Computed values

In experiments on KVO3 (Pbcm), the density is 2.848 g/cm³ (orthorhombic, calculated from measured cell, X-ray density). According to r2SCAN+rVV10, orthorhombic potassium vanadium trioxide (space group Pbcm) has a density of 3.02 g/cm^3, an energy above the convex hull of competing phases of -21 meV/atom and an E_coh of 5.45 eV atom⁻¹.
At the r2SCAN level, orthorhombic Y4PdCu3 intermetallic (space group Pmm2) shows a 44 component of the elastic stiffness tensor in Voigt notation of 30.0 GPa, a 55 component of the elastic stiffness tensor in Voigt notation of 12.4 GPa and a 66 component of the elastic stiffness tensor in Voigt notation of 34.0 GPa.